crystal; space group; method; result
AgCuV2O4; P-6m2, no. 187; optB86b-vdW; "density of states within about 0.2 eV of the Fermi energy 0.572 states/eV per atom; spin polarization ratio near the Fermi energy -2.42 %; maximum atom-resolved spin moment 0.416 μ_B"
YScO3; Imma, no. 74; DFT-r2SCAN; mean atomic volume 12.5 Å3/atom
MgFe2I8; C2/m; r2SCAN+U+rVV10; net spin moment 0.00 μ_B/atom
CsTaCl6; C2/c, no. 15; r2SCAN+rVV10; average electron effective mass 4.40 m0